DFT results

r²SCAN run on zinc blende MnSe finished: maximum local spin magnetic moment μ_spin within a sphere = 4.25 μ_B
r2SCAN+U run on WNbBa2O6 [Fm-3m, #225] finished: maximum local spin magnetic moment μ_spin within a sphere = 1.33 μ_B
r2SCAN+rVV10 run on NpCs2Se3 [C2/m, #12] finished: maximum local spin magnetic moment μ_spin within a sphere = 3.09 μ_B
r²SCAN run on ZnRuCoNb [F-43m, #216] finished: maximum local spin magnetic moment μ_spin within a sphere = 0.95 μ_B
r²SCAN run on Co4Sc3P4 [Immm, #71] finished: maximum local spin magnetic moment μ_spin within a sphere = 0.54 μ_B, total energy of the lowest non-AM ordering minus that of the lowest AM ordering = -2.6 meV per magnetic atom
r2SCAN+rVV10 run on UAg2Sr2Se5 [C2/m, #12] finished: maximum local spin magnetic moment μ_spin within a sphere = 2.04 μ_B
r2SCAN+rVV10 run on Tl3U2PuTe6 [C2/m] finished: maximum local spin magnetic moment μ_spin within a sphere = 5.11 μ_B
r2SCAN+rVV10 run on VAt2 [P-3m1] finished: maximum local spin magnetic moment μ_spin within a sphere = 2.72 μ_B
r2SCAN+U run on La4Ni3O8 [I4/mmm] finished: maximum local spin magnetic moment μ_spin within a sphere = 1.39 μ_B
r²SCAN run on Fe3Ir2 [C2/m] finished: maximum local spin magnetic moment μ_spin within a sphere = 3.03 μ_B
r²SCAN run on Fe2LaGeP [I4mm, #107] finished: maximum local spin magnetic moment μ_spin within a sphere = 2.43 μ_B, total energy of the lowest non-AM ordering minus that of the lowest AM ordering = -146 meV per magnetic atom
r²SCAN run on URb2Te3O12 [R-3m, #166] finished: maximum local spin magnetic moment μ_spin within a sphere = 0.94 μ_B
r²SCAN run on Co3Lu2Si5 [C2/c, #15] finished: maximum local spin magnetic moment μ_spin within a sphere = 0.56 μ_B
r²SCAN run on RbNpIrO6 [Imma] finished: maximum local spin magnetic moment μ_spin within a sphere = 1.02 μ_B, average spin splitting in the highest 1 eV of occupied states = 0.033 eV, mean spin-splitting energy over the first 1 eV of the unoccupied bands = 0.026 eV
r²SCAN run on TiNi3Se2S2 [Cmm2, #35] finished: maximum local spin magnetic moment μ_spin within a sphere = 0.89 μ_B
r2SCAN+U run on FeCoAc2O6 [P4/mmm, #123] finished: maximum local spin magnetic moment μ_spin within a sphere = 3.89 μ_B